DFT results

tetragonal Mg-Ti compound MgTi(101) slab (P4/nmm, no. 129), film thickness 8.2 Å; PBEsol+DMFT; Sommerfeld coefficient γ: 7.588 mJ/(mol K²)